DFT (r2SCAN) gives Eu6N3I2Cl in P-3m1 a volume of 24 Å^3/atom.

hybrid DFT (HSE06) gives Li2LuYO4 in Pc, no. 7 a volume of 11 Å^3/atom.